compound, space group, functional, result
BiSb5Te9, Cm, r2SCAN+D3(BJ), conventional cell volume (Z = 2) 993.1 Å³
trigonal Pd9PtFeMn, P3m1, PET-OMat-S (machine-learned potential), volume of the conventional unit cell 180.6 Å³; number of atoms in the cell 12; volume per atom 15.05 Å³
calcite-type strontium carbonate, -, r²SCAN, unit cell volume (hexagonal axes) 432.3 Å³; number of formula units Z 6
BaSrTeBr2, P2/m, HSE06+D3(BJ), unit cell volume (10 atoms) 373.4 Å³
tetragonal Al5In2Sb7, I-4m2, GGA-PBEsol, unit cell volume (28 atoms) 861.2 Å³; volume per atom 30.76 Å³
monoclinic C7H12AlBCl6N2, P21, r2SCAN+rVV10, volume of the conventional unit cell (Z = 2) 758.1 Å³
Tl3PO4, Fm-3m, r2SCAN+rVV10, unit-cell volume 1144 Å³; number of formula units Z 8
hexagonal Al3CuMg3Si2, P-62m, TM, unit cell volume 148.1 Å³; number of atoms in the cell 9; volume per atom 16.45 Å³
luzonite-type Ga0.75In0.25N, -, rSCAN, volume of the unit cell 100.4 Å³; number of atoms in the cell 8
tetragonal ZrNaCs2OF5, I4mm, r²SCAN, volume of the conventional unit cell 357.8 Å³; number of atoms in the cell 20; volume per atom 17.89 Å³
α-BiLi, -, GGA-PBEsol, conventional cell volume 46.19 Å³; number of atoms in the cell 2
hexagonal SbSe, P63/mmc, GGA-PBEsol, volume of the unit cell (Z = 2) 97.80 Å³; volume per atom 24.45 Å³
orthorhombic Sc3BiO6, Pcca, r2SCAN+rVV10, volume of the conventional unit cell 1039 Å³; number of atoms in the cell 80; volume per atom 12.99 Å³
triclinic C17H14ClCuN5O2, P-1, r2SCAN+rVV10, cell volume 798.4 Å³; number of atoms in the cell 80
IrRh2Pt, I4/mmm, r²SCAN, volume of the conventional unit cell (Z = 2) 113.6 Å³; volume per atom 14.20 Å³
cubic InIrLa2, Fm-3m, GGA-PBE, conventional cell volume 430.2 Å³; number of formula units Z 4
tetragonal RhNiY2Sb2, I-42d, r²SCAN, volume of the unit cell (Z = 4) 532.8 Å³
orthorhombic SnZrSi2O8, Immm, SevenNet-0 (machine-learned potential), cell volume V 248.5 Å³; number of atoms in the cell 24; volume per atom 10.36 Å³
perovskite KMgF3, Pm-3m, HSEsol, volume of the conventional unit cell 62.00 Å³; number of formula units Z 1
monoclinic VPaO5, C2/c, r2SCAN+rVV10, unit cell volume 448.0 Å³; number of formula units Z 4; volume per atom 16.00 Å³
tetragonal Pb2KCsBr6, P4/mmm, GGA-PBEsol, volume of the unit cell 404.7 Å³; number of formula units Z 1; volume per atom 40.47 Å³
rock-salt cesium fluoride, -, WC, unit cell volume 211.5 Å³; number of atoms in the cell 8; volume per atom 26.44 Å³
rock-salt RbI, Fm-3m, r2SCAN+rVV10, cell volume (8 atoms) 389.5 Å³
trigonal Sn2Mn2K2O7, P-31m, PBE+U, unit-cell volume 198.4 Å³; number of atoms in the cell 13